First-principles data

We ran r2SCAN+U on F2 O3 V2 in #2 and found that its elastic stiffness constant C44 is 45.7 GPa, its elastic stiffness constant C55 is 49.3 GPa, its elastic stiffness constant C66 is 74.5 GPa, its elastic stiffness constant C14 is 1.7 GPa, its elastic stiffness constant C15 is -2.7 GPa and its elastic stiffness constant C16 is 51.6 GPa.

We ran r2SCAN+rVV10 on C₆H₁₆Cl₂GeP₂ in #15 and found that its elastic stiffness constant C44 is 7.0 GPa, its elastic stiffness constant C55 is 6.9 GPa, its elastic stiffness constant C66 is 6.4 GPa, its elastic stiffness constant C15 is -3.3 GPa, its elastic stiffness constant C25 is -0.2 GPa and its elastic stiffness constant C35 is -3.2 GPa.

When Ir3 Ru3 V2 in #6 is calculated with DFT (r2SCAN), the elastic stiffness constant C44 is 152 GPa, the elastic stiffness constant C55 is 176 GPa, the elastic stiffness constant C66 is 157 GPa, the elastic stiffness constant C15 is 2.0 GPa, the elastic stiffness constant C25 is -6.7 GPa and the elastic stiffness constant C35 is 8.6 GPa.

We ran PBEsol+U on F3 O1 Pd2 in #6 and found that its elastic stiffness constant C46 is -0.3 GPa.

We ran DFT (r2SCAN) on Sr2AuIn2 in C2/m and found that its elastic stiffness constant C11 is 55.8 GPa, its elastic stiffness constant C12 is 33.2 GPa, its elastic stiffness constant C13 is 27.7 GPa, its elastic stiffness constant C22 is 63.6 GPa, its elastic stiffness constant C23 is 35.3 GPa and its elastic stiffness constant C33 is 63.0 GPa.

We ran DFT (r2SCAN) on Sc9Te2 in Cmc21 and found that its elastic stiffness constant C11 is 93.4 GPa, its elastic stiffness constant C12 is 47.2 GPa, its elastic stiffness constant C13 is 52.2 GPa, its elastic stiffness constant C22 is 100 GPa, its elastic stiffness constant C23 is 38.0 GPa and its elastic stiffness constant C33 is 115 GPa.

When Ag5 Al4 Zn2 in #12 is calculated with DFT (r2SCAN), the elastic stiffness constant C46 is 0.9 GPa.

When Ag1 F5 Ir1 in #15 is calculated with DFT (r2SCAN), the elastic stiffness constant C46 is 1.2 GPa.

When P1 Rh1 Ti1 in #62 is calculated with DFT (r2SCAN), the elastic stiffness constant C44 is 112 GPa, the elastic stiffness constant C55 is 123 GPa and the elastic stiffness constant C66 is 123 GPa.

When Ca3Pt2Ga2 in Pbcm is calculated with DFT (r2SCAN), the elastic stiffness constant C44 is 40.2 GPa, the elastic stiffness constant C55 is 42.9 GPa and the elastic stiffness constant C66 is 25.7 GPa.

We ran DFT (r2SCAN) on B4 Dy2 O9 in #2 and found that its elastic stiffness constant C24 is -39.5 GPa, its elastic stiffness constant C25 is 2.4 GPa, its elastic stiffness constant C26 is -15.5 GPa, its elastic stiffness constant C34 is -11.7 GPa, its elastic stiffness constant C35 is -5.9 GPa and its elastic stiffness constant C36 is -12.0 GPa.

When Al3 Ge2 Ir1 Mg3 in #189 is calculated with DFT (r2SCAN), the elastic stiffness constant C11 is 128 GPa, the elastic stiffness constant C12 is 59.2 GPa, the elastic stiffness constant C13 is 73.0 GPa, the elastic stiffness constant C33 is 131 GPa and the elastic stiffness constant C44 is 47.1 GPa.